Computed values

## LaZrPt in P4/nmm
r2SCAN results
5d-projected local density of states at the Fermi level per eV per lanthanum atom: 0.81
4f-projected local density of states at the Fermi level per eV per lanthanum atom: 0.091
4d-projected local density of states at the Fermi level per eV per zirconium atom: 0.74
5d-projected local density of states at the Fermi level per eV per platinum atom: 0.13

## AgNb3Se6 in P63/mcm
r2SCAN results
4d-projected local density of states at the Fermi level per eV per silver atom: 0.10
4d-projected local density of states at the Fermi level per eV per niobium atom: 1.28
4p-projected local density of states at the Fermi level per eV per selenium atom: 0.14

## Ce8CN3Cl4 in R-3m
r2SCAN results
5d-projected local density of states at the Fermi level per eV per cerium atom: 0.48
4f-projected local density of states at the Fermi level per eV per cerium atom: 0.89
2p-projected local density of states at the Fermi level per eV per carbon atom: 0.095
2p-projected local density of states at the Fermi level per eV per nitrogen atom: 0.029
3p-projected local density of states at the Fermi level per eV per chlorine atom: 0.023

## Ba8RhPd3 in C222
r2SCAN results
5d-projected local density of states at the Fermi level per eV per barium atom: 0.60
4d-projected local density of states at the Fermi level per eV per rhodium atom: 0.090
4d-projected local density of states at the Fermi level per eV per palladium atom: 0.029

## RhPt2Ge3 in R-3c
r2SCAN results
4d-projected local density of states at the Fermi level per eV per rhodium atom: 0.47
5d-projected local density of states at the Fermi level per eV per platinum atom: 0.25
4s-projected local density of states at the Fermi level per eV per germanium atom: 0.061
4p-projected local density of states at the Fermi level per eV per germanium atom: 0.38

## Sc5Ru4Al in P4/mmm
r2SCAN results
3d-projected local density of states at the Fermi level per eV per scandium atom: 0.45
4d-projected local density of states at the Fermi level per eV per ruthenium atom: 0.41
3p-projected local density of states at the Fermi level per eV per aluminum atom: 0.39

## Sc8Ni2In in C2/m
r2SCAN results
3d-projected local density of states at the Fermi level per eV per scandium atom: 0.89
3d-projected local density of states at the Fermi level per eV per nickel atom: 0.36
5s-projected local density of states at the Fermi level per eV per indium atom: 0.016
5p-projected local density of states at the Fermi level per eV per indium atom: 0.24

## Hf4CoAu in P4/mmm
r2SCAN results
5d-projected local density of states at the Fermi level per eV per hafnium atom: 0.63
3d-projected local density of states at the Fermi level per eV per cobalt atom: 0.50
5d-projected local density of states at the Fermi level per eV per gold atom: 0.090

## cubic TbH2
r2SCAN results
5d-projected local density of states at the Fermi level per eV per terbium atom: 0.59
1s-projected local density of states at the Fermi level per eV per hydrogen atom: 0.005

## CoZr3S6 in R-3
r2SCAN results
3d-projected local density of states at the Fermi level per eV per cobalt atom: 0.34
4d-projected local density of states at the Fermi level per eV per zirconium atom: 0.75
3p-projected local density of states at the Fermi level per eV per sulfur atom: 0.096

## Y2Au3Si in Fmmm
r2SCAN results
4d-projected local density of states at the Fermi level per eV per yttrium atom: 0.84
5d-projected local density of states at the Fermi level per eV per gold atom: 0.094
3p-projected local density of states at the Fermi level per eV per silicon atom: 0.65

## MgZrCu2 in P63/mmc
r2SCAN results
4d-projected local density of states at the Fermi level per eV per zirconium atom: 1.21
3d-projected local density of states at the Fermi level per eV per copper atom: 0.12